Calculated properties

When ordered InSb₀.₅P₀.₅ (space group I4̄2d) is calculated with derived from AMSET without the carriers' screening of phonons (r2SCAN's bands fitted to HSE06's, with spin-orbit coupling), and from the phonons' Boltzmann equation (r2SCAN+rVV10), the peak figure of merit with holes at 600 K for the lattice scaled from 300 K is 0.235.
We ran r2SCAN + SOC on SrBiF5 (space group C2/c) and found that its r2SCAN gap with the coupling is 4.31 eV.
When CrPd₉Bi₂ (space group P4/mmm) is calculated with HSE06, the theoretical band gap is 0.00 eV.
When MoRu₃P₂ (space group Pmc2₁) is calculated with r2SCAN, the energy of formation is -0.55 eV per atom.
We ran r2SCAN on SrCu₃Rh₄O₁₂ (space group Im3̄) and found that its Curie temperature is 162 K, its mean field temperature is 215 K, its Curie Weiss temperature is 191 K and its magnon bandwidth is 301 meV.
When MgScZnGa (space group Pmmm) is calculated with HSE06, the energy of formation is -0.39 eV per atom.
We ran r2SCAN+U on Bi2MnF8 (space group C2/m) and found that its elastic constant (C44) is 44.1 GPa, its elastic constant (C55) is 33.3 GPa, its elastic constant (C66) is 34.8 GPa, its elastic constant (C15) is -15.2 GPa, its elastic constant (C25) is 15.0 GPa and its elastic constant (C35) is -1.2 GPa.
When RbCoFe2Cl8 (space group P-1) is calculated with r2SCAN+U+rVV10, the site moments (Co) is -2.63 μB and the site moments (Fe) is 3.70 μB.
When NiZr₂Se₄ (space group Cm) is calculated with HSE06, the theoretical least direct gap is 0.45 eV, the theoretical band gap with spin-orbit coupling is 0.34 eV and the theoretical least direct gap with spin-orbit coupling is 0.40 eV.
When Sc2(TeO3)3 (space group P63/m) (at 300 K) is calculated with r2SCAN, the lattice thermal conductivity (a) is 1.1 W/(m K), the lattice thermal conductivity (b) is 1.1 W/(m K) and the lattice thermal conductivity (c) is 3.0 W/(m K).
We ran GW (G0W0@r2SCAN) on ZnGaON (space group Pca2₁) and found that its theoretical least direct gap is 3.01 eV, its quasiparticle weight at valence top is 0.78, its quasiparticle weight at conduction bottom is 0.82, its theoretical band gap with spin-orbit coupling is 3.01 eV and its theoretical least direct gap with spin-orbit coupling is 3.01 eV.
We ran r2SCAN on WRh2Pd (space group Pmmn) and found that its mean interband ε2 from 800 to 2500 nm is 52.
We ran MACE-MPA-0 (machine-learned potential) on IrCu4Al3 (space group P3m1) and found that its shear modulus (Hill average) is 46.84 GPa, its Young's modulus (Hill average) is 125.2 GPa, its elastic constant C11 is 190.8 GPa, its elastic constant C12 is 100.8 GPa, its elastic constant C13 is 87.98 GPa and its elastic constant C33 is 216.3 GPa.
We ran r2SCAN with HSE06 band edges on CoSi₂ on a diamond(110) substrate (remark: this method failed its lab check) and found that its electron barrier is 4.33 eV and its hole barrier is 0.97 eV.
When LuV₃₁C₃₁H (space group Cm) is calculated with r2SCAN, the energy of formation is -0.53 eV per atom.
We ran r2SCAN+U on Ag₂Ni₂RhO₆ (space group C2/m) and found that its elastic constant (C44) is 5.5 GPa, its elastic constant (C55) is 5.3 GPa, its elastic constant (C66) is 61.1 GPa, its elastic constant (C15) is 0.3 GPa, its elastic constant (C25) is 4.5 GPa and its elastic constant (C35) is 15.4 GPa.
We ran r2SCAN+rVV10 shifted to the HSE06 gap on K₃SmAc₂Te₆ (space group C2/m) (remark: 4f levels left out) and found that its theoretical onset above band gap is 0.52 eV, its onset of direct absorption at 10 per μm is 2.94 eV, its direct absorption at 589 nm is 0.00 per μm and its efficiency of an ideal solar cell 0.5 μm thick by direct absorption is 6.8 %.
We ran Boltzmann equation in the hybrid HSE06 on CaB2C2 (space group I4/mcm) and found that its share of the lattice thermal conductivity that is tunnelling between modes at 300 K by the Boltzmann equation in HSE06 is 1.04 %, its ratio of the best direction's lattice thermal conductivity to the worst's at 300 K by the Boltzmann equation in HSE06 is 3.33, its lattice thermal conductivity in its worst direction at 300 K by the Boltzmann equation in HSE06 is 14.17 W/(m K), its mean width of the phonons, as a share of their frequency, at 300 K by the Boltzmann equation in HSE06 is 0.53 % and its mean lattice thermal conductivity in HSE06 at 300 K is 36.1 W/(m K).
When NbCr4C3 (space group R-3m) is calculated with r2SCAN, the largest atomic moment is 2.07 μB, the magnetisation is 0.00 T and the size of the spin polarisation at Fermi level is 0.00 %.
We ran DD-r2SCANH on BaAu2SiTe3Se (space group P1) (+0.8% uniaxial strain along [100]) and found that its theoretical smallest direct gap is 1.721 eV.
When CoRh₆Ga₅ (space group Immm) is calculated with r2SCAN + SOC, the spin magnetisation is 0.19 T.
We ran r2SCAN on the Ce₂Ni₅B₄(110) surface (space group C2/m) (B-terminated, with Ni beneath) and found that its surface energy is 1.72 J/m².
We ran r2SCAN+rVV10 on LaCuSe₂ (space group P2/m) and found that its electron mass (at 15° from a) is 0.37 m_e, its electron mass (at 15° from the normal to the ab plane) is 0.62 m_e and its electron mass (along b) is 0.79 m_e.
When In₄Te₃ (space group Pnnm) is calculated with HSE06 + SOC, the undoped Seebeck coefficient (c, 300 K) is -386 μV/K, the undoped Seebeck coefficient (c, 600 K) is -147 μV/K and the undoped Seebeck coefficient (c, 900 K) is -64 μV/K.